We ran DFT (r2SCAN) on monoclinic La$_3$Y$_2$Co$_2$ (space group No. 12) and found that its magnetic moment per atom is 0.0 μB per atom.